Calculated properties

Task: estimate the r2SCAN result for NbMoB2 (Pmc21).
Answer: optical absorption per unit volume of a small spherical particle in water between 400 and 700 nm 14 μm²/μm³ and optical absorption per unit volume of a small spherical particle in water between 700 and 1350 nm 5.3 μm²/μm³

Q: What does PET-OMat-S (machine-learned potential) give for MgZr4N5 (I4/m)?
A: The softest optical mode frequency at q = 0 (negative if unstable) is 170.5 cm-1.

Task: estimate the HSE06 result for ZnInON (Pmc2$_1$).
Answer: calculated E$_g$^dir 1.11 eV, calculated E$_g$^SOC 1.09 eV and calculated SOC-corrected minimum direct gap 1.11 eV

Q: What does r2SCAN+rVV10 shifted to the HSE06 gap give for KCa$_2$AcTe$_4$ (P2/m)?
A: The calculated energy difference ΔE (absorption onset minus band gap) is 1.04 eV, the energy at which direct absorption first reaches 10 per micrometre is 3.00 eV, the absorption coefficient at 589 nm from direct transitions is 0.017 per μm and the maximum theoretical PV efficiency for a 0.5-micrometer-thick absorber (direct absorption only) is 5.8 %.